Simulation summary

At the DFT (r2SCAN) level, WO3 (space group P4/nmm) shows a unit cell volume of 111.6 Å³ and a number of formula units Z of 2.
According to mBEEF, tantalum phosphide (space group I4_1md, no. 109) has a conventional cell volume of 122.7 Å³ and a number of formula units Z of 4.
At the HSE12s level, Zr2IrCo intermetallic (space group R-3m, no. 166) shows a unit cell volume (hexagonal axes) of 209.8 Å³, a number of atoms in the cell of 12 and a volume per atom of 17.49 Å³.
According to DFT (r2SCAN), BeThN (beryllium thorium nitride) (space group Cmcm, no. 63) has a cell volume V (12 atoms) of 181.6 Å³.
According to Stillinger-Weber (force field), zinc-blende CdS (space group F-43m) has a cell volume V (Z = 4) of 198.7 Å³.
At the r2SCAN+D4 level, AlSiS (space group R-3m, no. 166) shows a unit cell volume (hexagonal axes, 18 atoms) of 386.1 Å³ and a volume per atom of 21.45 Å³.
According to DFT (r2SCAN), Pt3AgB (platinum silver boride) (space group Imm2, no. 44) has a unit-cell volume (10 atoms) of 143.0 Å³.
At the PET-OMat-S (machine-learned potential) level, elpasolite Rb2KGaF6 shows a unit cell volume of 722.3 Å³, a number of formula units Z of 4 and a volume per atom of 18.06 Å³.
According to MACE-MPA-0 (machine-learned potential), CaPdAs2O6 (space group R3, no. 146) has a unit cell volume (hexagonal axes) of 473.4 Å³ and a number of atoms in the cell of 30.
At the DFT-PBEsol level, ZrCo2Ge3 (zirconium cobalt germanide) (space group I4/mmm, no. 139) shows a volume of the conventional unit cell (24 atoms) of 358.7 Å³.
According to PET-OMat-S (machine-learned potential), PtNiSi2 (platinum nickel silicide) (space group Pmc2_1, no. 26) has a volume of the unit cell (8 atoms) of 109.6 Å³.
At the revPBE level, L12 Zr3Al shows a conventional cell volume (Z = 1) of 85.40 Å³.
According to DFT-PBEsol, PtPd3P (platinum palladium phosphide) (space group C2/m, no. 12) has a unit cell volume (20 atoms) of 296.8 Å³.
According to DFT (LDA), YInAl2N4 (space group I-4) has a unit cell volume of 206.4 Å³ and a number of formula units Z of 2.
At the DFT-PBEsol level, ZrTa5C5 (zirconium tantalum carbide) (space group C2/m, no. 12) shows a unit cell volume (Z = 2) of 264.7 Å³ and a volume per atom of 12.03 Å³.
At the DFT (r2SCAN) level, Pt3Au2Ga8 (space group Cmmm) shows a unit-cell volume (Z = 2) of 452.7 Å³ and a volume per atom of 17.41 Å³.